WGe2 (Pnma)
functional: r2SCAN meta-GGA
rms displacement along one axis at 0 K (W): 0.025 Å
rms displacement along one axis at 0 K (Ge): 0.036 Å

AmOI (P4/nmm, no. 129)
functional: r2SCAN+rVV10
net magnetic moment: 2.0 μB per atom

IrCuGaAl (Cmme, no. 67)
functional: optB88-vdW
volume: 14 Å³ per atom

NaGdSe2 (R-3m, no. 166)
functional: HSE06 hybrid DFT
computed band gap: 2.4 eV